1. BaInBi₂ (No. 129): r²SCAN+rVV10 energy above hull (E_hull) 75 meV atom⁻¹, cohesive energy (E_coh) 3.06 eV atom⁻¹, density of states at the Fermi level 0.37 per eV per atom, Sommerfeld parameter γ from the bare DOS at EF 3.44 mJ/(mol K²), theoretical density 7.99 g cm⁻³, formation enthalpy with spin-orbit coupling -0.565 eV atom⁻¹
2. NiRh3Ga (Cmcm): r2SCAN energy above hull (E_hull) 68 meV atom⁻¹, cohesive energy (E_coh) 5.02 eV atom⁻¹, density of states at the Fermi level 0.97 per eV per atom, Sommerfeld parameter γ from the bare DOS at EF 11.40 mJ/(mol K²), theoretical density 11.06 g cm⁻³
3. TiTa₂Cr (No. 123): r2SCAN energy above hull (E_hull) 107 meV atom⁻¹, cohesive energy (E_coh) 5.92 eV atom⁻¹, density of states at the Fermi level 1.28 per eV per atom, Sommerfeld parameter γ from the bare DOS at EF 12.12 mJ/(mol K²), theoretical density 11.88 g cm⁻³, formation enthalpy with spin-orbit coupling 0.089 eV atom⁻¹
4. amorphous germanium-antimony-selenium (22 at.% Ge, 39 at.% Sb and 39 at.% Se): r²SCAN+rVV10 (remark: a learned potential made the glass) S_vib at T = 300 K 5.23 k_B per atom, phonon zero-point energy 23.2 meV atom⁻¹